Compound	Symmetry	Functional	Remark	Result
TiRhCuSn	No. 216	vdW-DF2	-	unit cell volume 271.5 Å³; number of atoms in the cell 16; volume per atom 16.97 Å³
Pd2Au2Cu	C2/m	PET-OMAD-S (machine-learned potential)	-	unit cell volume (Z = 4) 298.2 Å³
CaHg2Bi	No. 139	r²SCAN	-	unit cell volume (Z = 2) 214.7 Å³
MgGa3SnP5	No. 20	r²SCAN	-	unit cell volume 880.4 Å³; number of atoms in the cell 40
SrCu3Si2	P6/mmm	GGA-PBEsol	-	unit cell volume (Z = 1) 94.19 Å³
Y2O	No. 186	HSE	-	unit cell volume (Z = 2) 122.8 Å³
kesterite-type Cu2MgSnSe4	-	r²SCAN	-	unit cell volume (Z = 2) 384.0 Å³
CeSmN2	No. 166	GGA-PBEsol	-	unit cell volume (hexagonal axes) 374.6 Å³; number of atoms in the cell 24
La2Ir2Ga	No. 15	r²SCAN	-	unit cell volume (20 atoms) 444.2 Å³; volume per atom 22.21 Å³
V3WCo2Ge3	No. 38	SevenNet-l3i5 (machine-learned potential)	doubtful: it relaxed to a cell whose proportions differ from the given one's by over 8%	unit cell volume (Z = 2) 246.9 Å³; volume per atom 13.72 Å³
Ca3ScNP2	Immm	GGA-PBEsol	-	unit cell volume 282.4 Å³; number of formula units Z 2
Nb3SbO8F4	Pmm2	GGA-PBEsol	-	unit cell volume (Z = 1) 238.9 Å³
Ag2Hg4Cd2In2TeS9	C2	r²SCAN+rVV10	-	unit cell volume 1028 Å³; number of formula units Z 2
ScPb2NbO6	Amm2	GGA-PBE	-	unit cell volume (Z = 2) 286.9 Å³
HfTiSb	No. 129	r²SCAN+D3(BJ)-ATM	-	unit cell volume (Z = 2) 119.1 Å³
CdZn2S3	No. 36	HSE	-	unit cell volume 519.4 Å³; number of formula units Z 4
Ba2AlNbO6	No. 123	SCAN+rVV10	-	unit cell volume (Z = 1) 127.3 Å³; volume per atom 12.73 Å³
LiGeP	No. 156	r²SCAN-L	-	unit cell volume (Z = 1) 56.40 Å³
ordered Ag2Al0.5Ga0.5BS4	No. 5	HSE	-	unit cell volume 599.7 Å³; number of atoms in the cell 32; volume per atom 18.74 Å³
Y2Zn2Se5	No. 12	r²SCAN+rVV10	-	unit cell volume (Z = 4) 943.6 Å³; volume per atom 26.21 Å³
Y2CoCrO6	No. 14	PBE+U	-	unit cell volume 219.2 Å³; number of formula units Z 2
wurtzite ZnS	P63mc	r²SCAN	-	unit cell volume (4 atoms) 78.35 Å³
HfSi5N8	No. 6	PET-MAD-S 1.6 (machine-learned potential)	-	unit cell volume 159.6 Å³; number of atoms in the cell 14
WTa5C6	No. 21	PET-OMat-S (machine-learned potential)	-	unit cell volume (Z = 2) 334.2 Å³